DFT results

K₂PbNpCl₈ in #10 / r2SCAN+rVV10 / electron density of states mass 6.2 m_e / effective density of conduction states at 300 K 3.8e+20 per cm³ / distance to the next conduction band of its spin 0.00 eV / distance to the conduction bottom of the other spin 1.00 eV / hole mass 2.8 m_e / hole density of states mass 2.0 m_e